First-principles data

crystal	space group	theory	remark	result
As₂Cu₂KRb₃	Pm, #6	AM05	doubtful	direction-averaged hole mass m_h (harmonic mean) 1.955 m₀
Cl₆KNaPa	P-31c, #163	r2SCAN+rVV10	-	electric field gradient V_zz at K 0.17 ×10²¹ V/m²; quadrupole asymmetry parameter for potassium 0.00; magnitude of e²qQ/h at the K site 0.247 MHz; highest K NQR frequency 0.124 MHz; electric field gradient V_zz at Na 0.091 ×10²¹ V/m²; quadrupole asymmetry parameter for sodium 0.00
Cl₆H₂Pu	C2/c, #15	HSE	-	calculated direct band gap 2.42 eV
SeTe₂	Cmcm, #63	r2SCAN+rVV10	-	shortest Te–Se bond length 2.81 Å